Computed values

* Hg in 1000 nm of Ga19In17N36, doped to 1e17 cm⁻³: VASP (PBE+U) defect energy level relative to the valence band maximum 0.7167 eV, open-circuit voltage (VOC) 1.35 V